First-principles data

Compound  Space group  System  Theory  Remark  Result
LaMgZn2  P6_3/mmc  -  r2SCAN  -  reflectance (450 nm) 64 %; reflectance (550 nm) 64 %; reflectance (633 nm) 64 %; reflectance (650 nm) 63 %
KCuAl2Te4  I4_1/acd  -  r2SCAN  -  net magnetic moment 0.00 μB per atom
LaTaO4  P2_1/c  -  r2SCAN shifted to the HSE06 gap  -  refractive index at 589 nm (at 35° from c) 2.09; refractive index at 589 nm (along b) 2.13; refractive index at 589 nm (at 50° from a) 2.21
Cd15PbGe8Si8P32  P-4  -  HSE06  -  calculated band gap with spin-orbit coupling 0.97 eV; density 4.34 g/cm³; energy above competing phases 22 meV/atom
Ba4GeTeI2  P2/m  -  PBEsol  -  formation energy -1.44 eV per atom
rhombohedral CsGeBr3  R3m  -  HSEsol  -  calculated band gap 1.56 eV
CaAlPaO5  C2/c  -  r2SCAN  -  volume 14.4 Å³ per atom
MgFeMoO4  Imma  -  r2SCAN+U  -  gain of the lowest order found, collinear or not, over the try's own 7.9 meV per magnetic atom; gain of a non-collinear order with the crystal held 28.9 meV per magnetic atom; angle between the nearest spins that lie on no one line 112 °; gain of a non-collinear order over the lowest collinear one 7.9 meV per magnetic atom; gain of a non-coplanar order over the lowest flat or collinear one 0.0 meV per magnetic atom; lead of the lowest order, collinear or not, over parallel spins 246 meV per magnetic atom
RuAl(110) on top of orthorhombic perovskite-structured YAlO3(001)  -  -  r2SCAN+rVV10  this method failed a lab check: a work of adhesion's change between two substrates  work of separation 1.77 J/m²; work of adhesion (at most twice the metal's surface energy) 1.77 J/m²; contact angle 110 degrees
C16H11ClOSe  P-1  -  r2SCAN+rVV10  -  elastic constant (C44) 7.9 GPa; elastic constant (C55) 4.6 GPa; elastic constant (C66) 6.5 GPa; elastic constant (C14) 2.2 GPa; elastic constant (C15) -1.1 GPa; elastic constant (C16) -2.3 GPa
LaRhPdSnAs  P4/nmm  -  r2SCAN  -  elastic constant (C11) 183 GPa; elastic constant (C12) 66.4 GPa; elastic constant (C13) 91.2 GPa; elastic constant (C33) 167 GPa; elastic constant (C66) 30.9 GPa
Cu3MnO6  Cmmm  -  r2SCAN+U  -  states at the Fermi level 0.19 per eV per atom
Ca2HfMoO6  P21/c  -  r2SCAN+U  -  gap slope with pressure 0.1 meV/GPa; calculated gap slope with log volume -0.01 eV; calculated least direct gap slope with log volume -0.05 eV; log moment slope with log volume 0.19; hydrostatic bulk modulus 174 GPa
BaSrNi2Zn2Si4  C222  -  r2SCAN+rVV10  -  volume 18.0 Å³ per atom
ZrS2  P63mc  -  r2SCAN and r2SCAN+rVV10  signs depend on the cell's orientation  electrons' part of the Pockels coefficient (r33) 1.59 pm/V; electrons' part of the Pockels coefficient (r51) -0.09 pm/V; electrons' part of the Pockels coefficient (r13) -0.04 pm/V
Ge3Mo2O12  P2/m  -  r2SCAN+rVV10  -  net magnetic moment 0.00 μB per atom
Ba2SnOF6  Cc  conduction-band electrons  r2SCAN with spin–orbit coupling  -  Seebeck coefficient at 300 K (doping 1e+18 per cm³) -447 μV/K; Seebeck coefficient at 300 K (doping 1e+19 per cm³) -254 μV/K; Seebeck coefficient at 300 K (doping 1e+20 per cm³) -93 μV/K; Seebeck coefficient at 300 K (doping 1e+21 per cm³) -25 μV/K
Ag2ZnAsSe2S2  C2  -  r2SCAN  -  volume 23.8 Å³ per atom
Na3Mn3GeO8  C2/m  -  r2SCAN+U  -  net magnetic moment 0.27 μB per atom
Hf2NbRh  P4/mmm  -  r2SCAN  -  log moment slope with log volume 17.9; hydrostatic bulk modulus 157 GPa
SrMo6S8  R-3  -  r2SCAN  -  quadrupole coupling size (Mo) 1.34 MHz; highest NQR line (Mo) 0.380 MHz
V2Pd9Ga  P4/mmm  -  r2SCAN  -  quadrupole coupling size (Ga) 2.66 MHz; highest NQR line (Ga) 1.33 MHz
HfZrO4  Pc  vacancy of Zr next to interstitial H, an ordered alloy  PBE0  the host may rearrange around v_Zr–H_i(0)  transition level above valence band (0/-1) 1.98 eV
FeRuIr2  P4/mmm  -  r2SCAN with spin–orbit coupling  -  magnetic anisotropy constant -5.22 MJ/m³; magnetic anisotropy energy -1.8 meV per magnetic atom
HfV2C  P4/nmm  double counting: fixed, bands: pbesol, kelvin: 600  PBEsol+DMFT at 600 K with a fixed double counting, paramagnetic  -  paramagnet's gap by DMFT 0.0 eV; mass enhancement by DMFT 1.35; electronic heat capacity coefficient γ by DMFT, per formula unit 12.2 mJ/(mol K²); paramagnet's largest lasting local moment along one axis by DMFT 0.42 μB; largest instantaneous local moment along one axis by DMFT 1.92 μB
La5Ru2Ga  I4/mcm  -  r2SCAN  -  electrons per atom (filled shells, Ga 4s) 1.2; band centre from the Fermi level (filled shells, Ga 4s) -5.82 eV; electrons per atom (filled shells, Ga 4p) 2.3; band centre from the Fermi level (filled shells, Ga 4p) -1.14 eV
Y12Co6Pb  Im-3  -  r2SCAN  -  states at the Fermi level per eV per atom of its element (Y 4d) 0.48; states at the Fermi level per eV per atom of its element (Co 3d) 0.43; states at the Fermi level per eV per atom of its element (Pb 6s) 0.004; states at the Fermi level per eV per atom of its element (Pb 6p) 0.093
CaAg2(CO3)2  P-3  -  r2SCAN+rVV10  -  distance to the next valence band 0.02 eV
Zr3NiO  Cmcm  +1.5% equibiaxial strain in (010), other strain components zero  LDA  -  density of states within about 0.2 eV of the Fermi level 0.704 states/eV per atom
BaAl2S4  I422  -  r2SCAN+rVV10  -  formation energy -1.72 eV per atom
santite (KB5O6(OH)4·2H2O)  -  -  r2SCAN+rVV10  -  gap slope with pressure 125 meV/GPa; calculated gap slope with log volume -3.45 eV; calculated least direct gap slope with log volume -3.45 eV; hydrostatic bulk modulus 27.7 GPa
TeI3Br  Pmn21  -  r2SCAN+rVV10  -  volume 41.3 Å³ per atom